Simulation summary

HSE06 with independent particles, at long wavelengths run on Bi3LuO6 (P2/c), wavelength: 193 finished: independent-particle refractive index n(λ → ∞) from the HSE06 band structure = 2.16, long-wavelength birefringence in the independent-particle approximation with HSE06 bands = 0.086
HSE06 with independent particles, at long wavelengths run on ScSbO4 (Cmmm), wavelength: 589 finished: independent-particle refractive index n(λ → ∞) from the HSE06 band structure = 1.91, long-wavelength birefringence in the independent-particle approximation with HSE06 bands = 0.134